When Ca2TiO4 [Fddd] is calculated with r2SCAN meta-GGA, the mean on site force constant (Ca) is 128 N/m, the mean on site force constant (Ti) is 598 N/m and the mean on site force constant (O) is 198 N/m.
We ran r2SCAN meta-GGA on YbCoH3 [Pm-3m] and found that its volume is 8.6 Å³/atom.
When KSrCrBr6 [P-31c] is calculated with r²SCAN+U+rVV10 shifted to the HSE06 gap, the onset of direct absorption at 1 per μm is 3.33 eV, the calculated onset above band gap is 0.07 eV, the onset of direct absorption at 10 per μm is 3.72 eV, the direct absorption at 589 nm is 0.00 per μm and the efficiency of an ideal solar cell 0.5 μm thick by direct absorption is 2.1 %.
When rhombohedral SrIn2SnO6 [R-3, rhombohedral] (+1% (0001) biaxial strain) is calculated with r²SCANh, the calculated band gap is 3.66 eV.